{"compound": "CdMg4S3Se2", "space_group": "R3m", "method": "PET-MAD-S 1.6 (machine-learned potential)", "volume of the unit cell (hexagonal axes) [Å³]": 738.8, "number of atoms in the cell": 30, "volume per atom [Å³]": 24.63}
{"compound": "Ba2ZnF6", "space_group": "P-3m1", "method": "mBEEF", "volume of the unit cell [Å³]": 135.2, "number of atoms in the cell": 9}